crystal  symmetry  functional  elastic constant C44 [GPa]  Poisson's ratio (Hill average)  longitudinal speed of sound in a polycrystal [km/s]  transverse speed of sound in a polycrystal [km/s]  elastic Debye temperature [K]
tetragonal Pd7Mo  I4/mmm, No. 139  PET-MAD-S 1.6 (machine-learned potential)  88.35  0.340  4.786  2.358  320.2